DFT results

| Formula | Space group | Theory | Remark | Result |
|---|---|---|---|---|
| inverse Heusler AlCoTi2 | - | WC | - | unit cell volume 223.7 Å³; number of formula units Z 4; volume per atom 13.98 Å³ |
| KCdInCl6 | P312 | PET-MAD-S 1.6+D3(BJ) (machine-learned potential) | - | unit cell volume 256.8 Å³; number of formula units Z 1; volume per atom 28.54 Å³ |
| KS3Sb | P21, No. 4 | r²SCAN | - | unit cell volume 291.1 Å³; number of formula units Z 2; volume per atom 29.11 Å³ |
| rutile O2W | - | r²SCAN | - | unit cell volume (Z = 2) 65.96 Å³ |
| CHf3N3Ta | Pmm2, No. 25 | optB88-vdW | - | unit cell volume 92.94 Å³; number of formula units Z 1; volume per atom 11.62 Å³ |
| intermetallic Zr2MoPd | P4/mmm, No. 123 | r²SCAN | - | unit cell volume (4 atoms) 74.12 Å³ |
| mercury thallium lead bromide HgTl2PbBr4 | C2/m, No. 12 | optB88-vdW | - | unit cell volume 561.5 Å³; number of formula units Z 2 |
| indium gallium aluminum nitride In2GaAlN4 | Pm, No. 6 | r2SCAN+D3(BJ) | - | unit cell volume 104.9 Å³; number of formula units Z 1; volume per atom 13.11 Å³ |
| gallium antimonide GaSb | - | PBE+D3 | - | unit cell volume (8 atoms) 234.5 Å³; volume per atom 29.31 Å³ |
| thallium neodymium telluride TlNdTe2 | R-3m, No. 166 | r2SCAN+rVV10 | - | unit cell volume (hexagonal axes, Z = 3) 430.4 Å³ |
| D022 TaAl3 | I4/mmm | rev-vdW-DF2 | - | unit cell volume (8 atoms) 126.4 Å³; volume per atom 15.79 Å³ |
| magnesium iron titanium oxide MgFeTi4O10 | Amm2, No. 38 | r2SCAN+U | - | unit cell volume 368.3 Å³; number of atoms in the cell 32; volume per atom 11.51 Å³ |
| Cd5S2Te3 | I-4m2 | LAK | - | unit cell volume 654.4 Å³; number of atoms in the cell 20 |
| europium strontium tungsten oxide Eu2SrWO6 | I4/m, No. 87 | PBE+U | - | unit cell volume 307.0 Å³; number of atoms in the cell 20; volume per atom 15.35 Å³ |
| CMgN2 | R-3m, No. 166 | GGA-PBEsol | - | unit cell volume (hexagonal axes) 129.9 Å³; number of atoms in the cell 12 |
| CSi3 | P-6m2, No. 187 | PET-OMat-S (machine-learned potential) | - | unit cell volume (8 atoms) 118.4 Å³; volume per atom 14.80 Å³ |
| Ba2OsBiO6 | R-3 | mBEEF | not the ground state | unit cell volume (hexagonal axes) 463.9 Å³; number of atoms in the cell 30 |
| intermetallic MnBi | P63/mmc, No. 194 | CHGNet 0.3.0 (machine-learned potential) | doubtful: it relaxed to a cell whose proportions differ from the given one's by over 8% | unit cell volume 92.29 Å³; number of formula units Z 2 |
| C2N4Ti3V3 | P3m1, No. 156 | GGA-PBEsol | - | unit cell volume (12 atoms) 108.0 Å³ |
| tin molybdenum selenide SnMoSe4 | Cm, No. 8 | optPBE-vdW | - | unit cell volume (12 atoms) 296.8 Å³ |
| yttrium aluminum silicide YAlSi | I41md, No. 109 | r²SCAN | - | unit cell volume (12 atoms) 243.5 Å³ |
| Ba4BiNTe | I4mm, No. 107 | r2SCAN+rVV10 | - | unit cell volume (14 atoms) 518.3 Å³ |
| ordered Mg2.5Zn0.5SbAs | P3m1, No. 156 | r²SCAN | - | unit cell volume 228.5 Å³; number of atoms in the cell 10; volume per atom 22.85 Å³ |
| intermetallic CoNiAg | I4mm, No. 107 | MACE-MPA-0 (machine-learned potential) | - | unit cell volume (6 atoms) 80.20 Å³ |
| Lu4Ga2O | I4/mmm | r²SCAN | - | unit cell volume 295.7 Å³; number of formula units Z 2 |
| CuAu-ordered AsGa2Sb | - | SevenNet-0 (machine-learned potential) | - | unit cell volume 107.0 Å³; number of formula units Z 1 |
| nickel oxide NiO | P63/mmc, No. 194 | GGA-PBEsol | - | unit cell volume 40.01 Å³; number of formula units Z 2 |
| CCdSSi | P3m1, No. 156 | RPBE | - | unit cell volume (Z = 1) 65.97 Å³ |
| CuPdP | F-43m | rMS-RPBEl | - | unit cell volume (12 atoms) 173.2 Å³ |
| BaGaHSi | P3m1, No. 156 | HSE | - | unit cell volume (4 atoms) 82.76 Å³ |
| intermetallic SrPd3Al2 | P6/mmm, No. 191 | r²SCAN | - | unit cell volume (6 atoms) 110.8 Å³ |
| lanthanum nickel zinc carbide La2NiZnC | P4/mmm, No. 123 | SCAN+rVV10 | - | unit cell volume 104.2 Å³; number of formula units Z 1 |